Computed values

Crystal & Symmetry & Functional & Result \\
\hline
Rb₂SI₄ & I4/mmm & HSEsol & cell volume V 624.7 Å³; number of atoms in the cell 14; volume per atom 44.62 Å³ \\
ZrWO₅ & P1̄ & r²SCANh & cell volume (Z = 2) 170.8 Å³ \\